Simulation summary

We ran DFT-r2SCAN on the (001) surface of KTaSb2O6 [Pmm2] and found that its surface energy σ is 0.5 J/m^2.
We ran DFT-r2SCAN on tetragonal AlMnY₂C [P4/mmm] and found that its PDOS(E_F) of yttrium 4d orbitals per eV per atom of Y is 0.46, its PDOS(E_F) of manganese 3d orbitals per eV per atom of Mn is 0.38, its PDOS(E_F) of aluminum 3p orbitals per eV per atom of Al is 0.34 and its PDOS(E_F) of carbon 2p orbitals per eV per atom of C is 0.11.